DFT results

r²SCAN gives Ta3Mn8Si in P3m1 an energy above the convex hull of 145 meV/atom, a cohesive energy E_c of 4.58 eV per atom, a total density of states (TDOS) at E_F of 0.71 per eV per atom, a Sommerfeld constant without mass enhancement of 20.2 mJ/(mol K²), a ρ_calc of 10.37 g/cm3 and a formation energy with SOC of -0.056 eV per atom. r²SCAN predicts that Al5Cu in P4/mmm has an energy above the convex hull of 50 meV/atom, a cohesive energy E_c of 3.70 eV per atom, a total density of states (TDOS) at E_F of 0.35 per eV per atom, a Sommerfeld constant without mass enhancement of 4.98 mJ/(mol K²) and a ρ_calc of 3.65 g/cm3. r²SCAN predicts that Heusler Au2InTm (remark: 4f levels left out) has an energy above the convex hull of 0.0 meV/atom, a total density of states (TDOS) at E_F of 0.39 per eV per atom, a Sommerfeld constant without mass enhancement of 3.64 mJ/(mol K²), a ρ_calc of 13.83 g/cm3 and a formation energy with SOC of -0.782 eV per atom. PET-MAD, harmonic, on a structure that the potential relaxed and DFT didn't predicts that Ru3Te5 in Cmc2_1 has a MLIP ratio of the top to the bottom of the first phonon gap (1 if gapless) of 1, a zero-point vibrational energy (ZPVE) from a machine-learning interatomic potential of 28.2 meV/atom and a vibrational entropy at 298 K from a machine-learning potential of 279.2 J/(mol K). PBEsol+DMFT predicts that Fe2Hf in Fd-3m (on the lattice of HfMo2) has a γ_el of 66.63 mJ/(mol K²). r²SCAN predicts that HoIrSn in P-62m (remark: 4f levels left out) has an energy above the convex hull of 0.0 meV/atom, a total density of states (TDOS) at E_F of 0.62 per eV per atom, a Sommerfeld constant without mass enhancement of 4.35 mJ/(mol K²), a ρ_calc of 12.7 g/cm3 and a formation energy with SOC of -0.945 eV per atom. r²SCAN gives Y3PtIn3Ge2 in P-62m an energy above the convex hull of 12 meV/atom, a cohesive energy E_c of 4.52 eV per atom, a total density of states (TDOS) at E_F of 0.45 per eV per atom, a Sommerfeld constant without mass enhancement of 9.45 mJ/(mol K²), a ρ_calc of 7.90 g/cm3 and a formation energy with SOC of -0.850 eV per atom. GGA-PBEsol gives NiSc in Pm-3m an orientation-averaged linear thermal expansion coefficient α_L(300 K) of 12.22 ×10⁻⁶ K⁻¹, an average Grüneisen parameter at 300 K of 1.661, a constant-pressure heat capacity (Cp) at 300 K of 49.02 J/(mol K) and an entropy (298.15 K) of 69.20 J/(mol K). PBEsol+DMFT gives Pd2PtNi3 in R-3m a γ_el of 59.682 mJ/(mol K²). r²SCAN predicts that Pr2O2Te in I4/mmm has a phonon contribution to the entropy (T = 50 K) of 20.0 J/(mol K), a phonon contribution to the entropy (T = 100 K) of 55.5 J/(mol K), a phonon contribution to the entropy (T = 200 K) of 111.5 J/(mol K), a phonon contribution to the entropy (T = 298 K) of 152.5 J/(mol K), a phonon contribution to the entropy (T = 600 K) of 233.5 J/(mol K) and a phonon contribution to the entropy (T = 1000 K) of 296.0 J/(mol K). r²SCAN predicts that Al2CrFeIr2Ti2 in P-4m2 has an energy above the convex hull of 12 meV/atom, a cohesive energy E_c of 5.61 eV per atom, a total density of states (TDOS) at E_F of 0.22 per eV per atom, a Sommerfeld constant without mass enhancement of 4.08 mJ/(mol K²), a ρ_calc of 9.60 g/cm3 and a formation energy with SOC of -0.739 eV per atom. r2SCAN+rVV10 predicts that Si-P-O glass (cation ratio Si:P = 77:23) (remark: a learned potential made the glass) has a S_vib(300 K) of 1.71 k_B per atom and a zero point energy E_ZP of 106 meV/atom. r2SCAN+DMFT at 600 K with a fixed double counting predicts that ZrMn2Be3 in P6/mmm (double counting: fixed, bands: r2scan, kelvin: 600) has a DMFT magnetic-ion character of the band-edge states (lesser of the two edge values, 0 if there is no gap or a broad band defines it) of 0.00 % and an electronic heat capacity coefficient by DMFT of 33.6 mJ/(mol K²). r²SCAN gives ScRh3 in I4/mmm an energy above the convex hull of 31 meV/atom, a cohesive energy E_c of 5.70 eV per atom, a total density of states (TDOS) at E_F of 0.71 per eV per atom, a Sommerfeld constant without mass enhancement of 6.72 mJ/(mol K²) and a ρ_calc of 9.90 g/cm3. r2SCAN+rVV10 predicts that gold monosulfide (AuS) in C2/m has a C_v(50 K) of 17.8 J/(mol K), a C_v(100 K) of 28.0 J/(mol K), a C_v(200 K) of 40.8 J/(mol K), a C_v(298 K) of 45.2 J/(mol K), a C_v(600 K) of 48.6 J/(mol K) and a C_v(1000 K) of 49.4 J/(mol K). r²SCAN predicts that W4Mo5 in I4/mmm has an energy above the convex hull of 10 meV/atom, a cohesive energy E_c of 6.67 eV per atom, a total density of states (TDOS) at E_F of 0.44 per eV per atom, a Sommerfeld constant without mass enhancement of 9.36 mJ/(mol K²), a ρ_calc of 14.24 g/cm3 and a formation energy with SOC of 0.011 eV per atom. PBEsol+DMFT predicts that PtMn7 in P-6m2 (on the lattice of PtNi7) has a γ_el of 39.672 mJ/(mol K²). r²SCAN gives Au4InLa2Zn3 in P-4m2 an energy above the convex hull of 20 meV/atom, a cohesive energy E_c of 3.46 eV per atom, a total density of states (TDOS) at E_F of 0.69 per eV per atom, a Sommerfeld constant without mass enhancement of 16.3 mJ/(mol K²), a ρ_calc of 10.61 g/cm3 and a formation energy with SOC of -0.648 eV per atom. r2SCAN+rVV10 gives As3Sr2 in Pnna an energy above the convex hull of 56 meV/atom, a cohesive energy E_c of 3.65 eV per atom, a total density of states (TDOS) at E_F of 0.25 per eV per atom, a Sommerfeld constant without mass enhancement of 2.95 mJ/(mol K²) and a ρ_calc of 4.97 g/cm3. r2SCAN+U predicts that MgMn3O7 in R-3 has a C_v(50 K) of 13 J/(mol K), a C_v(100 K) of 48 J/(mol K), a C_v(200 K) of 133 J/(mol K), a C_v(298 K) of 189 J/(mol K), a C_v(600 K) of 248 J/(mol K) and a C_v(1000 K) of 264 J/(mol K). r2SCAN+U gives lithium iron(III) phosphate (Li3Fe2(PO4)3) in R-3 a phonon contribution to the entropy (T = 50 K) of 12 J/(mol K), a phonon contribution to the entropy (T = 100 K) of 62 J/(mol K), a phonon contribution to the entropy (T = 200 K) of 188 J/(mol K), a phonon contribution to the entropy (T = 298 K) of 304 J/(mol K), a phonon contribution to the entropy (T = 600 K) of 574 J/(mol K) and a phonon contribution to the entropy (T = 1000 K) of 806 J/(mol K). r2SCAN, harmonic gives Ga3Ge2O14Sr3Ta in P321 a r2SCAN ratio of the top to the bottom of the first phonon gap (1 if gapless) of 1.1, a zero-point energy E_ZP from r2SCAN phonons of 66.9 meV/atom and a vibrational contribution to the entropy at 298 K using the r²SCAN functional of 488 J/(mol K). r²SCAN predicts that AlAuSc2 in P4/mmm has an energy above the convex hull of 47 meV/atom, a cohesive energy E_c of 4.42 eV per atom, a total density of states (TDOS) at E_F of 0.51 per eV per atom, a Sommerfeld constant without mass enhancement of 4.76 mJ/(mol K²), a ρ_calc of 6.67 g/cm3 and a formation energy with SOC of -0.665 eV per atom. r²SCAN predicts that La2Zr3Ge4 in P21/c has an energy above the convex hull of 3 meV/atom, a cohesive energy E_c of 5.43 eV per atom, a total density of states (TDOS) at E_F of 0.61 per eV per atom, a Sommerfeld constant without mass enhancement of 12.87 mJ/(mol K²) and a ρ_calc of 6.89 g/cm3.